First-principles data

[r2SCAN meta-GGA] RhLi3H6 (Pnma): energy offset between the first and second valence bands = 0.00 eV
[DFT (PBEsol)] NbHfC2 (R-3m): net spin moment = 0.00 Bohr magnetons per atom